First-principles data

compound; symmetry; method; lowest r2SCAN vibrational frequency among modes that double the unit cell (negative for an imaginary mode) [cm^-1]; largest vibrational wavenumber at the Brillouin-zone centre (r2SCAN, LO shift omitted) [cm^-1]; r2SCAN frequency of the lowest optical mode at Γ (negative values denote imaginary frequencies) [cm^-1]; mean phonon wavenumber at the r²SCAN level [cm^-1]; zero-point energy (r2SCAN) [meV atom⁻¹]; first phonon band gap edge ratio from r2SCAN (upper/lower, 1 when there is no gap)
AgS2; Pa-3; r2SCAN+rVV10, harmonic; 49; 549; 68; 187; 34.7; 2.17